Calculated properties

[r2SCAN] Pr5B2C5 (P4/ncc), (101) surface, ending in C over 2 Pr: surface energy = 1.23 J m⁻²
[r2SCAN] La2O (P4/mmm), (201) surface: surface energy = 0.86 J m⁻²
[r2SCAN] Gd2HgS4(100) (I-42d) (remark: perhaps lowered by a distortion): surface energy = 0.62 J m⁻²
[r2SCAN] YAG (Y3Al5O12) (Ia-3d), (110) surface: surface energy = 2.24 J m⁻²
[r2SCAN+rVV10] SnO(2-1-13) (R3): surface energy = 0.60 J m⁻²
[r2SCAN] AgNbO3(111) (C2/m) (remark: perhaps lowered by a distortion): surface energy = 0.67 J m⁻²
[r2SCAN] Sr5Al10Si14O48(01-2) (P1) (remark: may be polar): surface energy = 1.38 J m⁻²
[r2SCAN] Pt3Al4Si4(010) (Ibam): surface energy = 1.13 J m⁻²